Simulation summary

formula; space group; functional; result
Mg2ZnSTe2; Imm2; PBEsol+D3; "volume of the unit cell 325.5 Å³; number of atoms in the cell 12"
LiCdH2; P4/mmm; r2SCAN; "volume of the unit cell (4 atoms) 47.42 Å³; volume per atom 11.86 Å³"